Calculated properties

Within DFT-r2SCAN, PdSnGe in Cmce is found to have a formation energy from the elements of -0.20 eV atom⁻¹.
Ca2Ir2B in Immm was studied in DFT-r2SCAN, where its 11 component of the elastic stiffness tensor in Voigt notation equals 166 GPa, its 12 component of the elastic stiffness tensor in Voigt notation equals 53.7 GPa, its 13 component of the elastic stiffness tensor in Voigt notation equals 47.0 GPa, its 22 component of the elastic stiffness tensor in Voigt notation equals 133 GPa, its 23 component of the elastic stiffness tensor in Voigt notation equals 50.3 GPa and its 33 component of the elastic stiffness tensor in Voigt notation equals 177 GPa.
TlGa2AlAs4 in I-42m was studied in DFT-PBEsol, where its mean atomic volume equals 24.4 Å³/atom.
Ca2Al2SiO7 in P-421m was studied in DFT-r2SCAN, where its electron polaron coupling constant α equals 2.43, its conduction-band polaron binding energy equals 163 meV, its electron-polaron mass m_pol equals 0.76 m_0, its hole polaron coupling constant (Froehlich alpha) equals 7.66 and its average energy of the polar longitudinal-optic modes equals 65 meV.
Within DFT-HSE06, K2CaMnI6 in R-3 is found to have a max. abs. magnetic moment per Mn atom (within atomic spheres) of 4.63 μB.
CaIrGa in Imma was studied in DFT-r2SCAN, where its Ir 5d electron count per atom (filled states) equals 8.3, its occupied Ir 5d band center relative to the Fermi level equals -2.41 eV, its Ga 4s electron count per atom (filled states) equals 1.2, its occupied Ga 4s band center relative to the Fermi level equals -7.02 eV, its Ga 4p electron count per atom (filled states) equals 2.6 and its occupied Ga 4p band center relative to the Fermi level equals -3.24 eV.
MgAl2(PO4)2(OH)2·8H2O in P-1 was studied in DFT-r2SCAN, where its 11 component of the elastic stiffness tensor in Voigt notation equals 149 GPa, its 12 component of the elastic stiffness tensor in Voigt notation equals 39.6 GPa, its 13 component of the elastic stiffness tensor in Voigt notation equals 37.5 GPa, its 22 component of the elastic stiffness tensor in Voigt notation equals 133 GPa, its 23 component of the elastic stiffness tensor in Voigt notation equals 22.0 GPa and its 33 component of the elastic stiffness tensor in Voigt notation equals 109 GPa.
Hf3S in Cmcm was studied in DFT-r2SCAN, where its first-step mass gain due to Mg uptake equals 4.3 %.
SNF in P-421c (P = 2 GPa) was studied in rVV10, where its lowest optical phonon frequency at Γ (imaginary shown as negative) equals 58.81 cm⁻¹.
Within r²SCAN+rVV10, the monolayer phosphorene/Rh(110) interface (remark: the sheet didn't stay whole) is found to have a rigid work of separation of 5.49 J/m2, an interfacial spacing of 1.58 Å and a work function Φ of the contact of 4.53 eV.
Within HSE06+D3, a two-dimensional crystal of Sb2SeTe2 in P2/m (thickness 1 layer) is found to have a cleavage energy Ecl of 0.25 J/m2.
Within DFT-PBEsol, TiIr2In in P4/mmm is found to have an elastic stiffness c13 of 168.5 GPa, an elastic stiffness c33 of 295.8 GPa, an elastic stiffness c44 of 77.79 GPa, an isotropic Poisson ratio (VRH) of 0.327, a polycrystalline longitudinal sound velocity of 4.683 km s⁻¹ and a transverse acoustic velocity vT in polycrystalline form of 2.375 km s⁻¹.
Hole carriers in CdBeS2 in I-42d was studied in HSE06+SOC, where its 900 K Seebeck coefficient when doped to 1e+18 carriers per cubic centimeter equals 749 μV/K, its 900 K Seebeck coefficient when doped to 1e+19 carriers per cubic centimeter equals 551 μV/K, its 900 K Seebeck coefficient when doped to 1e+20 carriers per cubic centimeter equals 356 μV/K and its 900 K Seebeck coefficient when doped to 1e+21 carriers per cubic centimeter equals 177 μV/K.
Within r²SCAN+SOC, negative charge carriers (e⁻) in Sc2TiRh5B2 in P4/mbm (remark: The undoped crystal's own electrons and holes change the coefficient by 10 μV/K or more up to 10²¹ per cm³ at 300 K, up to 10²¹ at 600 K and up to 10²¹ at 900 K, and the second set's often at heavier doping and lower temperature too. Those values hang on the overlap, and on giving electrons and holes the same relaxation time. r2SCAN can close a real gap) is found to have a max. power factor/τ (T = 300 K) of 0.81 ×10¹⁰ W/(m K² s), a max. power factor/τ (T = 600 K) of 2.1 ×10¹⁰ W/(m K² s) and a max. power factor/τ (T = 900 K) of 3.3 ×10¹⁰ W/(m K² s).
Sc2NbZn in P4/mmm (in the unit cell of Sc2ZrZn) was studied in r²SCAN+rVV10, where its DOS near EF (about ±0.2 eV) equals 0.819 states/eV per atom and its average vF equals 3.317 10⁵ m/s.
BaAs in P-1 was studied in DFT-PBEsol, where its mean atomic volume equals 32.0 Å³/atom.
monolayer PdS2 on VTe2 was studied in r²SCAN+rVV10, where its rigid work of separation equals 0.292 J/m2, its interfacial spacing equals 3.30 Å, its work function Φ of the contact equals 4.80 eV and its vacuum level with the sheet relative to that without it equals 0.111 eV.
A chemically disordered alloy of Gd0.5Ho1.5Ti2O7 in Fd-3m was studied in DFT-r2SCAN, where its mixing energy equals 0.4 meV/atom, its regular-solution interaction parameter equals 0.012 eV per shared site, its net ms (excl. Ho 4f) equals 0.00 Bohr magnetons per atom, its crystal density equals 6.91 g/cc and its volume expansion relative to Vegard's rule equals 0.1 %.
Within DFT-r2SCAN, Mn5Sn7 in I4mm is found to have a Mn 3d contribution to N(EF) in states per eV per Mn atom of 0.64, a Sn 5s contribution to N(EF) in states per eV per Sn atom of 0.052 and a Sn 5p contribution to N(EF) in states per eV per Sn atom of 0.28.
Within r²SCAN, against HSE06's band edges, Pd on In's site in ZnIn2SnP4 in I-42m is found to have an EC − ED of 1.18 eV, an acceptor ionization energy of 0.68 eV, a deepest defect level measured from the nearest band edge of 0.68 eV, a photon energy ħω_max at the maximum of the defect emission band of 0.62 eV and a classical carrier capture barrier ΔEb of 0.58 eV.
Holes in Na2Ca(SO4)2 in C2/c was studied in r²SCAN+SOC (remark: The holes are so heavy that they may hop rather than move in bands, which the calculation assumes), where its 900 K Seebeck coefficient when doped to 1e+18 carriers per cubic centimeter equals 851 μV/K, its 900 K Seebeck coefficient when doped to 1e+19 carriers per cubic centimeter equals 652 μV/K, its 900 K Seebeck coefficient when doped to 1e+20 carriers per cubic centimeter equals 454 μV/K and its 900 K Seebeck coefficient when doped to 1e+21 carriers per cubic centimeter equals 255 μV/K.
In the lab, Sn2SiS4 (P21/c) shows a band gap of 2.0 eV (monoclinic). Sn2SiS4 in P21/c was studied in r²SCAN+SOC, where its r2SCAN+SOC band gap equals 2.17 eV.
Th2Ti2O7 in Fd-3m was studied in r²SCAN+U, where its shear elastic modulus equals 80 GPa and its modulus of elasticity equals 211 GPa.
Within a fit to the RPA's screening (on r²SCAN's bands), Cu2GaAlSe4 in I-4 is found to have a screening wave vector of 1.22 Å⁻¹.